compound, space group, method, result
bcc W, -, DFT-PBE, unit cell volume (2 atoms) 32.05 Å³
HfZr2CN2, P-3m1, DFT-r2SCAN, unit cell volume 73.69 Å³; number of atoms in the cell 6
BeS2, Pa-3, DFT-r2SCAN, unit cell volume 170.5 Å³; number of atoms in the cell 12
CuAuClI, Pmm2, PBE+D3(BJ), unit cell volume 103.9 Å³; number of formula units Z 1; volume per atom 25.98 Å³
ordered In0.5Al0.5P0.5Sb0.5, P3m1, DFT-PBEsol, unit cell volume (4 atoms) 108.2 Å³; volume per atom 27.04 Å³
Zr3SnSi, Cmmm, DFT-PBEsol, unit cell volume (Z = 4) 403.5 Å³
Mg2Rh4ZnSi, P4/mmm, DFT-PBEsol, unit cell volume 107.2 Å³; number of formula units Z 1; volume per atom 13.40 Å³
Ca3PbTi4O12, Pm, DFT-r2SCAN, unit cell volume (20 atoms) 230.2 Å³; volume per atom 11.51 Å³
TiMn3Au8, Immm, MACE-MPA-0 (machine-learned potential), unit cell volume (24 atoms) 413.6 Å³
SnO2, P63/mmc, rigid-ion Morse (force field), unit cell volume (Z = 4) 347.7 Å³; volume per atom 28.98 Å³
AlBP2, R3m, PET-MAD-S 1.6 (machine-learned potential), "unit cell volume (hexagonal axes, 12 atoms) 191.0 Å³; volume per atom 15.92 Å³"
Pt5Ag7, P-3m1, vdW-DF3-opt2, unit cell volume 193.7 Å³; number of atoms in the cell 12
TcRhGeAs, P2_1/m, DFT-PBEsol, unit cell volume (8 atoms) 119.4 Å³
V6AlGe, Pm-3, DFT-HSE06, unit cell volume 106.1 Å³; number of formula units Z 1; volume per atom 13.27 Å³
NaIBr6, R-3, PBEsol+SOC, "unit cell volume (hexagonal axes, Z = 3) 767.2 Å³; volume per atom 31.97 Å³"
Ca4Te3Se, Pm-3m, DFT-PBEsol, unit cell volume 239.1 Å³; number of atoms in the cell 8; volume per atom 29.89 Å³
TiAu2Ag6, C2/m, MACE-MPA-0 (machine-learned potential), unit cell volume (Z = 2) 320.4 Å³
CaLa2Cu3, P4/mmm, DFT-r2SCAN, unit cell volume (Z = 1) 141.9 Å³
Sc4MgTiOs4, P4/m, DFT-PBEsol, unit cell volume 165.6 Å³; number of atoms in the cell 10
C12H12N2Te2, P-1, PET-OMat-S+D3(BJ) (machine-learned potential), unit cell volume 306.6 Å³; number of formula units Z 1; volume per atom 10.95 Å³
Hf2Zn3Ga, Pmm2, BLYP, unit cell volume (Z = 1) 104.1 Å³
AlTi4N3, P63/mmc, rev-vdW-DF2, unit cell volume (Z = 2) 179.5 Å³; volume per atom 11.22 Å³
AgMg23Mo7ReN32, P1, r2SCANh, unit cell volume 819.8 Å³; number of atoms in the cell 64
La2Ir3Pd4, Fmmm, MACE-MPA-0 (machine-learned potential), unit cell volume 684.9 Å³; number of atoms in the cell 36; volume per atom 19.03 Å³